{"formula": "NaCuZrTe3", "sg": "Pnma, orthorhombic", "xc": "r2SCAN+rVV10", "unit cell volume (Z = 4) [Å³]": 646.8}
{"formula": "V2CrFe", "sg": "P4/mmm, tetragonal", "xc": "DFT-r2SCAN", "volume of the conventional unit cell [Å³]": 50.76, "number of atoms in the cell": 4}